wurtzite beryllium monoxide (P6_3mc, hexagonal), beryllium divacancy (VBe–VBe) | HSE06 (remark: v_Be–v_Be(-4) may not be converged; v_Be–v_Be can rearrange into a lower defect) | Eb (V_Be²⁻ + V_Be²⁻ -> (V_Be-V_Be)⁴⁻, isolated defects minus complex): -2.27 eV
Mn-Cu-Au compound MnCuAu2 (P4/mmm, tetragonal) | r2SCAN | ε″ (interband, 3 eV): 9.9 | ε″ (interband, 5 eV): 4.6
lead bismuth iron oxide Pb2BiFeO6 (C2/m, monoclinic) | r²SCAN+U | convex hull distance ΔE_hull: 90 meV/atom | ρ: 9.52 g/cc | E_form (SOC): -1.168 eV atom⁻¹
Zr-Ni-Pt compound Zr2Ni3Pt3 (Pmmm, orthorhombic) | r2SCAN | zirconium 4d occupation number per atom: 3.0 | DOS-weighted average of E − EF over occupied Zr 4d states: -4.17 eV | nickel 3d occupation number per atom: 8.9 | DOS-weighted average of E − EF over occupied Ni 3d states: -2.42 eV | platinum 5d occupation number per atom: 8.9 | DOS-weighted average of E − EF over occupied Pt 5d states: -4.66 eV